Calculated properties

With DFT (r2SCAN), we obtain for SrGaTcO<sub>5</sub> [C2/c, no. 15] a volume of 13.2 Å³ per atom.
Calculations on CsK3Bi2O5 [Cm] with DFT (r2SCAN) yield a volume of 23.3 Å³ per atom.
With hybrid DFT (HSE06), we obtain for Pb<sub>2</sub>Hg<sub>2</sub>S<sub>3</sub>Te [R3m, no. 160] a volume of 32.6 Å³ per atom.
With DFT-LDA, we obtain for Zr3InN [Pm-3m] (-3% uniaxial strain along [001]) a volume of 17.4 Å³ per atom.
Calculations on Ba<sub>4</sub>Si<sub>23</sub> [Pm-3n, no. 223] with DFT (r2SCAN) yield a volume of 20.6 Å³ per atom.
With r2SCAN+rVV10, we obtain for Sb2Se [Cmm2] a volume of 28.2 Å³ per atom.
Calculations on Cu<sub>3</sub>Pt<sub>3</sub>Se<sub>8</sub> [R-3m, no. 166] with DFT (r2SCAN) yield a volume of 21.1 Å³ per atom.
Calculations on TbNiGa<sub>4</sub> [Cmcm, no. 63] with DFT (r2SCAN) yield a volume of 16.8 Å³ per atom.